Simulation summary

| Compound | Symmetry | Theory | Result |
|---|---|---|---|
| monoclinic Ti2TaWC4 | P2/m, monoclinic | GGA-PBEsol | lowest optical phonon at the zone centre (negative if imaginary) 117.8 cm⁻¹; electron-phonon coupling constant λ 0.694; electrons' mean free path at 300 K 4.199 nm |
| KMnCl3·2H2O | P-1 | r2SCAN+U | elastic constant (C11) 48.5 GPa; elastic constant (C12) 10.9 GPa; elastic constant (C13) 17.6 GPa; elastic constant (C22) 27.2 GPa; elastic constant (C23) 9.6 GPa; elastic constant (C33) 38.3 GPa |